DFT results

PBE+U predicts that Tl5VO5 [#12] has a conventional cell volume of 436.3 Å³ and a number of atoms in the cell of 22.